Calculated properties

triclinic Ag₂O₇W₂ [P1̄, No. 2] was studied in r²SCAN, where its rms displacement at 298 K (Ag, a) equals 0.149 Å, its rms displacement at 298 K (Ag, b) equals 0.125 Å, its rms displacement at 298 K (Ag, c) equals 0.097 Å, its rms displacement at 298 K (W, a) equals 0.072 Å, its rms displacement at 298 K (W, b) equals 0.098 Å and its rms displacement at 298 K (W, c) equals 0.081 Å.
Sr6MgFe2WO14 [C2] was studied in r²SCAN+U, where its energy of formation equals -2.70 eV per atom.
Within r²SCAN, Ca2EuTaO6 [Pc] is found to have an other spins edge below the valence band top of 0.31 eV and an other spins edge above the conduction band bottom of 3.76 eV.
Within GGA-PBEsol, orthorhombic Pb₃S₂Se₂Sn [Cmmm, No. 65] (pressurized to 2 GPa) is found to have a lowest optical phonon at the zone centre (negative if imaginary) of -41.95 cm⁻¹.
Within r²SCAN+rVV10, monoclinic Cs₂S₅Si₂ [C2/c, No. 15] is found to have an energy above hull of 0.0 meV/atom, a cohesive energy of 4.16 eV/atom and a density of 2.97 g/cm³.
Within r²SCAN+rVV10, tetragonal Cl₆Cs₂Sb [I4₁/amd, No. 141] is found to have a band centre from the Fermi level (filled shells, Cl 3p) of -3.15 eV.
tetragonal CrMoNi₂ [P4/mmm, No. 123] was studied in r²SCAN, where its energy of formation equals 0.07 eV per atom.
Within r²SCAN, MgRh2Ga [Fm-3m] is found to have a density of states within about 0.2 eV of the Fermi level of 0.274 states/eV per atom, a mean Fermi velocity of 8.256 10⁵ m/s, a shear modulus (Hill average) of 93.48 GPa, a Young's modulus (Hill average) of 238.2 GPa, an elastic constant C11 of 288.9 GPa and an elastic constant C12 of 119.4 GPa.
Within r²SCAN, monoclinic S₅Sc₆Se(010) [C2/m, No. 12] (Sc₂S₂ termination above Sc₂S₂) is found to have a work function of 2.90 eV.
NH5VSe2O7 [P21/m] was studied in r²SCAN+U, where its electron mass (along a) equals 1.8 m_e and its electron mass (normal to the ab plane) equals 33 m_e.
A C–C defect pair (C_N–C_B) in hexagonal BN was studied in r²SCAN, where its binding energy (positive if they attract) (C_B(+1) + C_N(0) → C_B–C_N(+1)) equals 1.10 eV, its binding energy (positive if they attract) (C_B(+1) + C_N(-1) → C_B–C_N(0)) equals 2.85 eV and its binding energy (positive if they attract) (C_B(0) + C_N(-1) → C_B–C_N(-1)) equals 1.19 eV.
Within r²SCAN, tetragonal MnNi₆Ta [P4/mmm, No. 123] is found to have a magnetisation of 0.62 T and a spin polarisation at Fermi level of -34 %.
Conduction electrons in tetragonal AgAl₂CuTe₄ [I4̄, No. 82] was studied in HSE06 + spin-orbit coupling, where its Seebeck coefficient at 600 K (doping 1e+18 per cm³) equals -386 μV/K, its Seebeck coefficient at 600 K (doping 1e+19 per cm³) equals -217 μV/K, its Seebeck coefficient at 600 K (doping 1e+20 per cm³) equals -141 μV/K and its Seebeck coefficient at 600 K (doping 1e+21 per cm³) equals -95 μV/K.
tetragonal Al₂PdPt₂ [P4/mbm, No. 127] was studied in r²SCAN (remark: elastically unstable), where its elastic constant (C11) equals 119 GPa, its elastic constant (C12) equals 341 GPa, its elastic constant (C13) equals 101 GPa, its elastic constant (C33) equals 405 GPa, its elastic constant (C44) equals 50.3 GPa and its elastic constant (C66) equals 61.3 GPa.
Within r²SCAN+rVV10 with HSE06 band edges, the tetragonal AlInAs₂(100) [zincblende (110)]/zinc-blende ZnTe(110) heterojunction (remark: not checked against measurements) is found to have a valence offset (film less substrate) of -0.08 eV and a conduction offset (film less substrate) of -0.71 eV.
orthorhombic IrPt₃V₁₂ [Pmmm, No. 47] was studied in r²SCAN, where its states at the Fermi level per eV per atom of its element (V 3d) equals 1.16, its states at the Fermi level per eV per atom of its element (Ir 5d) equals 0.36 and its states at the Fermi level per eV per atom of its element (Pt 5d) equals 0.45.
Within r²SCAN, tetragonal O₃U(211) [I4₁/amd, No. 141] (remark: may be polar) is found to have a surface energy of 0.65 J/m².
Within r²SCAN+U, trigonal Ba₃Fe₂O₉Zn [P3̄m1, No. 164] is found to have a reflectance (450 nm) of 24 %, a reflectance (550 nm) of 25 %, a reflectance (633 nm) of 22 % and a reflectance (650 nm) of 22 %.
Within r²SCAN, La3CuO2Se3 [Pnma] is found to have an electrons per atom (filled shells, La 5d) of 1.3, a band centre from the valence band top (filled shells, La 5d) of -3.51 eV, an electrons per atom (filled shells, La 4f) of 0.2, a band centre from the valence band top (filled shells, La 4f) of -2.69 eV, an electrons per atom (filled shells, Cu 3d) of 9.7 and a band centre from the valence band top (filled shells, Cu 3d) of -2.02 eV.
Within r²SCAN, Ca3AgZn3 [C2/m] is found to have a volume of 24.4 Å³ per atom.
cubic MgPo [F4̄3m, No. 216] was studied in r²SCAN+rVV10, where its density equals 5.33 g/cm³, its energy above competing phases equals -367 meV/atom and its cohesive energy equals 2.86 eV/atom. Measurements on MgPo (NiAs type, P63/mmc) find a density of 6.7 g/cm³ (calculated from lattice parameters).
monoclinic Br₆MgTlV [C2, No. 5] was studied in r²SCAN + spin-orbit coupling, where its spin magnetisation equals 0.08 T.
Within r²SCAN, tetragonal BiF₄ [I4₁/amd, No. 141] is found to have a states at the Fermi level of 0.12 per eV per atom.
rhombohedral AsCaGa₂O₇P [R3, No. 146] was studied in MACE-MPA-0 (machine-learned potential), where its highest zone-centre vibration of the computed cell equals 915.3 cm⁻¹ and its energy of mixing from CaGa2As2O7 and CaGa2P2O7 in the R32 structure equals -7.488 meV/atom.
Li3Tb2YSe6 [C2/m] was studied in r²SCAN, where its field gradient Vzz (Y) equals 0.40 ×10²¹ V/m² and its field gradient's asymmetry (Y) equals 0.04.
monoclinic Bi₃C₃Nb₂Sc₄ [C2/c, No. 15] was studied in r²SCAN, where its electrons per atom (filled shells, Sc 3d) equals 1.9, its electrons per atom (filled shells, Nb 4d) equals 4.1, its band centre from the Fermi level (filled shells, Nb 4d) equals -2.92 eV, its electrons per atom (filled shells, C 2p) equals 3.4, its band centre from the Fermi level (filled shells, C 2p) equals -3.30 eV and its electrons per atom (filled shells, Bi 6s) equals 1.7.
Within r²SCAN + spin-orbit coupling, cubic Mg₃MnSe₄ [P4̄3m, No. 215] is found to have a magnetic anisotropy constant of 0.020 MJ/m³ and a magnetic anisotropy energy of 0.026 meV per magnetic atom.
orthorhombic Ba₈Pd₃Rh [C222, No. 21] was studied in r²SCAN, where its plasma frequency equals 1.82 eV, its rms Fermi velocity equals 3.06 ×10⁵ m/s, its resistivity times mean free path equals 49.0 ×10⁻¹⁶ Ω m², its lowest plasma frequency equals 1.56 eV, its highest plasma frequency equals 2.01 eV and its resistivity times mean free path along best axis equals 39.5 ×10⁻¹⁶ Ω m².
Within MVS, trigonal Ag₂CsFrTe₂ [P3̄m1, No. 164] is found to have a mean electron mass of 0.19 electron masses.
orthorhombic Ni₅P₂ [Ibam, No. 72] was studied in r²SCAN, where its interband ε2 (0.5 eV) equals 50, its interband ε2 (0.75 eV) equals 39, its interband ε2 (1 eV) equals 41, its interband ε2 (1.25 eV) equals 34, its interband ε2 (1.5 eV) equals 27 and its interband ε2 (2 eV) equals 19.
Within r²SCAN + spin-orbit coupling, ZnO [P63mc] (remark: The undoped crystal's own electrons and holes change the coefficient by 10 μV/K or more up to 10¹⁸ per cm³ at 900 K, and the second set's often at heavier doping and lower temperature too. Those values hang on the gap, and on giving electrons and holes the same relaxation time. r2SCAN usually makes a gap too narrow. HSE06 gives these bands a gap of 2.45 eV) is found to have a undoped carriers of each sign (900 K) of 5.3e+16 per cm³.
orthorhombic BaLaMnO₄ [Pnma, No. 62] was studied in r²SCAN+U, where its elastic constant (C11) equals 198 GPa, its elastic constant (C12) equals 79.6 GPa, its elastic constant (C13) equals 79.8 GPa, its elastic constant (C22) equals 250 GPa, its elastic constant (C23) equals 79.8 GPa and its elastic constant (C33) equals 213 GPa.